Compound; Space group; Method; Result
Er2Os3Ir; P63/mmc; r²SCAN; unit cell volume (12 atoms) 210.6 Å³
ordered Ga0.5Al0.5As; Pmn21; GGA-PBEsol; "unit cell volume 182.5 Å³; number of atoms in the cell 8; volume per atom 22.81 Å³"
GeBi2SeTe3; Imm2; r2SCAN+SOC; "unit cell volume 477.5 Å³; number of formula units Z 2"
intermetallic Li3Au; Fm-3m; GGA-PBEsol; "unit cell volume 244.7 Å³; number of formula units Z 4"
Al2BN2P; Imm2; GGA-PBEsol; unit cell volume (12 atoms) 133.5 Å³
ScAlO3; R3c; rigid-ion Morse (force field); "unit cell volume (hexagonal axes) 301.2 Å³; number of atoms in the cell 30; volume per atom 10.04 Å³"
Ca2AlGaN2 (calcium aluminum gallium nitride); P4mm; GGA-PBEsol; "unit cell volume 93.48 Å³; number of atoms in the cell 6"
intermetallic ZrFeGa; P-62m; r²SCAN; "unit cell volume (Z = 3) 138.1 Å³; volume per atom 15.34 Å³"
LiF; Fm-3m; GGA-PBEsol; unit cell volume (8 atoms) 64.15 Å³
AlBAs2; P-4m2; optB88-vdW; "unit cell volume (8 atoms) 148.9 Å³; volume per atom 18.61 Å³"
Mg2BeTe2Se; Cm; r²SCAN; "unit cell volume 661.9 Å³; number of formula units Z 4"
BaSr3Ti2O8; P4mm; HSE; "unit cell volume 195.2 Å³; number of formula units Z 1; volume per atom 13.94 Å³"
RbCl2 (rubidium chloride); I4/mmm; mBEEF; unit cell volume (12 atoms) 442.7 Å³
Cs2Ge2S5; C2/c; r2SCAN+rVV10; "unit cell volume 2237 Å³; number of formula units Z 8"
PbHgSeTe; P3m1; GGA-PBE; unit cell volume (Z = 1) 154.9 Å³
intermetallic Hf2RuRh; Fm-3m; r²SCAN; "unit cell volume 272.0 Å³; number of atoms in the cell 16"
TlZr4Te5 (thallium zirconium telluride); P63/mmc; r2SCAN+rVV10; "unit cell volume (Z = 2) 522.2 Å³; volume per atom 26.11 Å³"
Ba4BiO6 (barium bismuth oxide); R-3c; GGA-PBEsol; unit cell volume (hexagonal axes, 66 atoms) 1226 Å³
cubic perovskite RbMgF3; Pm-3m; GGA-PBEsol; "unit cell volume 66.94 Å³; number of atoms in the cell 5"
InBaGeH; R3m; r2SCAN+rVV10; unit cell volume (hexagonal axes, Z = 6) 582.7 Å³
intermetallic Mn3Sn; P63/mmc; r2SCAN, at 300 K with vibrations; unit cell volume (8 atoms) 135.1 Å³
WRu; Pmma; r²SCAN; "unit cell volume (4 atoms) 58.88 Å³; volume per atom 14.72 Å³"
ScYAl2N4 (scandium yttrium aluminum nitride); R3m; GGA-PBEsol; "unit cell volume (hexagonal axes) 252.2 Å³; number of formula units Z 3; volume per atom 10.51 Å³"
Ba2Ce2O5 (barium cerium oxide); C2/m; r2SCAN+U; "unit cell volume (Z = 2) 345.8 Å³; volume per atom 19.21 Å³"